Calculated properties

Calculations on the PdCd4 (110) surface (Im-3m) (alternative termination) with r2SCAN yield a surface energy γ of 0.80 J/m².
With r2SCAN+rVV10, we obtain for the Tm5Sb2 (151) surface (Cmcm) a surface energy γ of 1.15 J/m².
With r2SCAN+rVV10, we obtain for the OsSbTe (010) surface (P21/c) a surface energy γ of 1.38 J/m².
Calculations on the Au3Ge2 (100) surface (P-1) (thickness t = 14.7 Å) with r2SCAN yield a surface energy γ of 0.56 J/m².
With r2SCAN+rVV10, we obtain for the (110) surface of rock-salt LaTe (Fm-3m) (ending in LaTe over LaTe) a surface energy γ of 0.91 J/m².
With r2SCAN, we obtain for the (122) surface of Mn5Co2Al (Pmn21) a surface energy γ of 1.97 J/m².
With r2SCAN, we obtain for the BeGaAsTe (11-20) surface (P3m1) a surface energy γ of 0.53 J/m².
With PBEsol, we obtain for the Ca7Ga3N2 (110) surface (Cmmm) a surface energy γ of 0.74 J/m².
Calculations on the CsTa(PO4)2 (0001) surface (P-3) with r2SCAN+rVV10 yield a surface energy γ of 0.35 J/m².
With r2SCAN, we obtain for the (0001) surface of WMo2O8 (P-3m1) a surface energy γ of 0.18 J/m².
Calculations on the Zn3SSeTe (100) surface (Imm2) (thickness t = 6.0 Å) with PBEsol yield a surface energy γ of 0.41 J/m².
Calculations on the (10-14) facet of strontium orthoborate (Sr3(BO3)2) (R-3c) with r2SCAN+rVV10 yield a surface energy γ of 0.90 J/m².
With r2SCAN, we obtain for the Fe6Co (10-14) surface (R-3m) a surface energy γ of 2.72 J/m².
Calculations on the (11-22) surface of Zr5AlSn3 (P63/mcm) with r2SCAN yield a surface energy γ of 1.59 J/m².
Calculations on the (010) surface of CaBiO2Cl (P21/m) (4.1 Å film) with HSE06 yield a surface energy γ of 0.46 J/m².
With r2SCAN, we obtain for the (120) surface of Cd31SnSe24S8 (Cm) a surface energy γ of 0.32 J/m².
Calculations on the δ-gallium selenide (0001) surface with r2SCAN+rVV10 yield a surface energy γ of 0.13 J/m².
With r2SCAN, we obtain for the Sr2CaTi3Pd6Sb6 (001) surface (Fdd2) a surface energy γ of 0.82 J/m².